| Crystal | Symmetry | Theory | Calculated band gap, with any spin-orbit shift, less the depth of the self-trapped hole's level [eV] |
|---|---|---|---|
| Cl1 K1 Mg1 Te1 | P21/c | derived from HSE06, and from the study of self-trapping (r2SCAN+rVV10, with the carrier's self-interaction removed), with any spin-orbit correction | 2.19 |
| Zn2NCl | Pna21 | derived from HSE06, and from the study of self-trapping (r2SCAN, with the carrier's self-interaction removed), with any spin-orbit correction | 2.45 |